Computed values

With OFR2, we obtain for Tl substituting for In in Mg4Ag3In (space group P4/mmm) (1 in 4) (remark: doubtful: it includes the strain energy of another functional's geometry) a substitution energy E_sub of 0.23 eV.
Calculations on Ti substituting for Mn in TaMn4Rh (space group F-43m) (1 in 16) with SevenNet-0 (machine-learned potential) yield a substitution energy E_sub of -0.23 eV.
Calculations on Zn_Ag in Ag₂Pd₉Pt (space group #123) (site fraction 1/4) with HSE06 hybrid DFT yield a substitution energy E_sub of -1.64 eV.
Calculations on Cd_Ag in Ag₂Ti (space group #191) (site fraction 1/18) with DFT-LDA (remark: doubtful: it includes the strain energy of another functional's geometry) yield a substitution energy E_sub of -0.23 eV.
Calculations on Ba_La (next to 2 As, 1 Sb and 3 Te) in AsLa₆Sb₂Te₃ (space group #2) (site fraction 1/18) with r2SCAN meta-GGA yield a substitution energy E_sub of 0.12 eV.
Calculations on Bi substituting for Te in SnTe2 (space group C2/m) (1 in 16) with SevenNet-0 (machine-learned potential) (remark: doubtful: it includes the strain energy of another functional's geometry) yield a substitution energy E_sub of -0.03 eV.
Calculations on Nb_Ta (next to 3 Mo and 11 Ta) in MoTa₆ (space group #166) (site fraction 1/24) with rev-vdW-DF2 (remark: doubtful: it includes the strain energy of another functional's geometry) yield a substitution energy E_sub of 0.04 eV.